Calculations on BaAu2AlGe (P4/nmm, tetragonal) with DFT-r2SCAN yield a closest Au–Al contact distance of 2.62 Å, a closest Au–Ge contact distance of 2.69 Å and a closest Ba–Ge contact distance of 3.45 Å.
Calculations on K2PtI2Br4 (I4/mmm, tetragonal) with r2SCAN+rVV10 yield a closest Pt–Br contact distance of 2.48 Å, a closest Pt–I contact distance of 2.67 Å and a closest K–I contact distance of 3.70 Å.
Calculations on Hf6Ga2Al (P-62m, hexagonal) with DFT-r2SCAN yield a closest Hf–Al contact distance of 2.74 Å and a closest Hf–Ga contact distance of 2.77 Å.
Calculations on Cu3Ta7O19 (P63/m, hexagonal) with DFT-r2SCAN yield a closest Cu–O contact distance of 1.87 Å and a closest Ta–O contact distance of 1.90 Å.
With DFT-r2SCAN, we obtain for Na2Si3O7 (C2/c, monoclinic) a closest Si–O contact distance of 1.59 Å and a closest Na–O contact distance of 2.31 Å.
With DFT-r2SCAN, we obtain for Y12Cu5Sn (Immm) a shortest Cu–Cu bond length of 2.44 Å, a closest Y–Cu contact distance of 2.76 Å and a closest Y–Sn contact distance of 3.39 Å.
With r2SCAN+U, we obtain for Mn2VSbO6 (P21/c, monoclinic) a closest Sb–O contact distance of 1.98 Å, a closest V–O contact distance of 1.98 Å and a closest Mn–O contact distance of 2.13 Å.
With DFT-r2SCAN, we obtain for Cu2SiS3 (Fdd2, orthorhombic) a closest Si–S contact distance of 2.09 Å and a closest Cu–S contact distance of 2.27 Å.
With DFT-r2SCAN, we obtain for Co2PdPt6 (C2/m) a closest Co–Pt contact distance of 2.70 Å, a shortest Pt–Pt bond length of 2.70 Å and a closest Pd–Pt contact distance of 2.71 Å.
Calculations on Y4NiB14 (P4/mnc) with DFT-r2SCAN yield a shortest B–B bond length of 1.67 Å, a closest Ni–B contact distance of 2.16 Å and a closest Y–B contact distance of 2.66 Å.
Calculations on MnSn2Te3 (Pnma, orthorhombic) with r2SCAN+rVV10 yield a closest Mn–Te contact distance of 2.70 Å and a closest Sn–Te contact distance of 2.98 Å.
Calculations on Sr2Ti6O11N2 (Cm, monoclinic) with DFT-r2SCAN yield a closest Ti–O contact distance of 1.77 Å, a closest Ti–N contact distance of 1.88 Å and a closest Sr–O contact distance of 2.55 Å.
With DFT-r2SCAN, we obtain for Mn3Zn11 (Immm, orthorhombic) a shortest Zn–Zn bond length of 2.47 Å, a closest Mn–Zn contact distance of 2.67 Å and a shortest Mn–Mn bond length of 2.75 Å.
With DFT-r2SCAN, we obtain for MgZrCu2 (Fm-3m) a closest Mg–Cu contact distance of 2.75 Å and a closest Zr–Cu contact distance of 2.75 Å.
Calculations on Ti3Co4Al (P4/mmm, tetragonal) with DFT-r2SCAN yield a closest Ti–Co contact distance of 2.55 Å and a closest Co–Al contact distance of 2.57 Å.
Calculations on CaPdPt2Si2 (P-3m1, trigonal) with DFT-r2SCAN yield a closest Pt–Si contact distance of 2.40 Å, a closest Pd–Si contact distance of 2.72 Å and a closest Ca–Pt contact distance of 3.21 Å.
With DFT-r2SCAN, we obtain for Y3Ni2Sn4 (C2/m) a closest Ni–Sn contact distance of 2.44 Å, a closest Y–Ni contact distance of 2.91 Å and a closest Y–Sn contact distance of 3.19 Å.
With DFT-r2SCAN, we obtain for zavaritskite (BiOF) a closest Bi–O contact distance of 2.34 Å and a closest Bi–F contact distance of 2.58 Å.
Calculations on Ag2Sn (I4/mmm) with DFT-r2SCAN yield a closest Ag–Sn contact distance of 2.89 Å.
Calculations on BaAg2F4 (I41/a, tetragonal) with DFT-r2SCAN yield a closest Ag–F contact distance of 2.19 Å and a closest Ba–F contact distance of 2.67 Å.
Calculations on K3TiCl7 (Cm, monoclinic) with r2SCAN+rVV10 yield a closest Ti–Cl contact distance of 2.32 Å and a closest K–Cl contact distance of 3.04 Å.
Calculations on Sr2ZrVO6 (P21/c, monoclinic) with r2SCAN+U yield a closest V–O contact distance of 1.89 Å, a closest Zr–O contact distance of 2.06 Å and a closest Sr–O contact distance of 2.58 Å.
With DFT-r2SCAN, we obtain for Sc2ZnGa3 (P3m1, trigonal) a closest Zn–Ga contact distance of 2.50 Å, a shortest Ga–Ga bond length of 2.52 Å, a closest Sc–Zn contact distance of 2.84 Å and a closest Sc–Ga contact distance of 2.86 Å.
With r2SCAN+U+rVV10, we obtain for ZrTiI6 (C2/m) a closest Zr–I contact distance of 2.86 Å and a closest Ti–I contact distance of 2.88 Å.
With r2SCAN+rVV10, we obtain for Cs2Si2S5 (C2/c, monoclinic) a closest Si–S contact distance of 2.03 Å and a closest Cs–S contact distance of 3.42 Å.
Calculations on Cu3ScO6 (Cmmm, orthorhombic) with DFT-r2SCAN yield a closest Cu–O contact distance of 1.80 Å and a closest Sc–O contact distance of 2.11 Å.
Calculations on La4GeAs2Se (P2/m, monoclinic) with r2SCAN+rVV10 yield a closest La–As contact distance of 3.05 Å, a closest La–Ge contact distance of 3.07 Å and a closest La–Se contact distance of 3.11 Å.
With r2SCAN+rVV10, we obtain for Y6Si2Te3Se (C2/m, monoclinic) a closest Y–Si contact distance of 2.79 Å, a closest Y–Se contact distance of 2.93 Å and a closest Y–Te contact distance of 3.08 Å.
With DFT-r2SCAN, we obtain for BaScO2F (P4/mmm, tetragonal) a closest Sc–F contact distance of 2.08 Å, a closest Sc–O contact distance of 2.08 Å and a closest Ba–O contact distance of 2.94 Å.
With DFT-r2SCAN, we obtain for Zr2Ti3Co4 (P21/c, monoclinic) a closest Ti–Co contact distance of 2.23 Å and a closest Zr–Co contact distance of 2.52 Å.
Calculations on Ba2CaAg2S4 (C2/m, monoclinic) with r2SCAN+rVV10 yield a closest Ag–S contact distance of 2.53 Å, a closest Ca–S contact distance of 2.85 Å and a closest Ba–S contact distance of 3.17 Å.
Calculations on CsLiSeCl6 (P312, trigonal) with r2SCAN+rVV10 yield a closest Se–Cl contact distance of 2.42 Å, a closest Li–Cl contact distance of 2.53 Å and a closest Cs–Cl contact distance of 3.41 Å.